Calculated properties

Nb3TaSe6 (space group #182) / r²SCAN / first-neighbor distance r(Ta–Se): 2.60 Å / first-neighbor distance r(Nb–Se): 2.61 Å
In2PdLi3O6 (space group #12) / r²SCAN shifted to the HSE06 gap / RI (long-wavelength limit): 2.15 / high-frequency relative permittivity: 4.60 / 589 nm refractive index: 2.35 / long-wavelength Δn: 0.108 / birefringence (λ = 589 nm): 0.185 / direct absorption edge (α = 1 μm⁻¹): 2.07 eV
NaErS2(0001) [R-3m]/RbErO2(10-14) [R-3m] heterojunction / r²SCAN+rVV10 with HSE06 band edges (remark: 4f levels left out) / VBM of NaErS2 relative to RbErO2: 0.737 eV / CBM of NaErS2 relative to RbErO2: -1.21 eV
PdIn2 (space group R-3m) / GGA-PBEsol / calculated Eg: 0.00 eV
In4S3 (space group #58) / r²SCAN+rVV10 shifted to the HSE06 gap / index of refraction for a-polarized light (589 nm): 3.95 / refractive index nb at 589 nm: 4.11 / real part of the refractive index for E ∥ c at 589 nm: 3.45
AuFeTe4 (space group #12) / HSE / calculated Eg: 0.00 eV
Ga6Yb (space group #125) / r²SCAN / average Bader volume of Yb: 17.2 Å³ / average Bader volume of Ga: 19.6 Å³
GeRuS (space group #31), electrons as charge carriers / r²SCAN with spin–orbit coupling (remark: The undoped crystal's own electrons and holes change the coefficient by 10 μV/K or more up to 10¹⁸ per cm³ at 600 K and up to 10¹⁹ at 900 K, and the second set's often at heavier doping and lower temperature too. Those values hang on the gap, and on giving electrons and holes the same relaxation time. r2SCAN usually makes a gap too narrow. HSE06 gives these bands a gap of 1.34 eV) / Seebeck coefficient α for a doping density of 1e+18/cm³ at room temperature: -579 uV/K / Seebeck coefficient α for a doping density of 1e+19/cm³ at room temperature: -383 uV/K / Seebeck coefficient α for a doping density of 1e+20/cm³ at room temperature: -203 uV/K / Seebeck coefficient α for a doping density of 1e+21/cm³ at room temperature: -84 uV/K